According to PET-MAD-S 1.6 (machine-learned potential), rhombohedral NaHfS2 [R-3m] (remark: without LO-TO splitting) has a top optical phonon of 319 cm⁻¹.
At the HISS level, AlB2-type zirconium diboride [P6/mmm] (+4.5% shear strain between [0001] and [1-100]) (remark: without LO-TO splitting) shows a top optical phonon of 830 cm⁻¹.
According to PET-OMat-S (machine-learned potential), orthorhombic Ti6CrOsRu4 [Immm] (remark: without LO-TO splitting) has a top optical phonon of 323 cm⁻¹.
According to DFT-r2SCAN, triclinic ordered Si0.5Ge0.5O2 [P1] (+0.5% biaxial strain in the (100) plane) (remark: without LO-TO splitting) has a top optical phonon of 1116 cm⁻¹.
According to GAM, tetragonal Sc2AlN3 [I4/mmm] (+1.5% uniaxial strain along [001]) (remark: without LO-TO splitting) has a top optical phonon of 665 cm⁻¹.
According to PET-OMat-S (machine-learned potential), tetragonal ZrCoGe [P4/nmm] (remark: without LO-TO splitting) has a top optical phonon of 278 cm⁻¹.
According to DFT-r2SCAN, monoclinic Ag2BiAsO6 [C2] (+1.2% uniaxial strain along [100]) (remark: without LO-TO splitting) has a top optical phonon of 638 cm⁻¹.
At the r2SCAN+rVV10 level, orthorhombic Ca4BiNTe [Cmcm] (remark: without LO-TO splitting) shows a top optical phonon of 456 cm⁻¹.
At the PET-MAD-S 1.6 (machine-learned potential) level, orthorhombic Fr2KTl3Cl6 [Amm2] (remark: without LO-TO splitting) shows a top optical phonon of 166 cm⁻¹.
At the MACE-MPA-0 (machine-learned potential) level, TiMo3Si2C6 [P3m1] (-0.75% uniaxial strain along [0001]) (remark: without LO-TO splitting) shows a top optical phonon of 655 cm⁻¹.
According to DFT-PBEsol, monoclinic ordered ScAl0.25Ga0.75 [Cm] (at 20 GPa) (remark: without LO-TO splitting) has a top optical phonon of 416 cm⁻¹.
According to PET-OMat-S (machine-learned potential), HgRhF6 [R-3] (remark: without LO-TO splitting) has a top optical phonon of 543 cm⁻¹.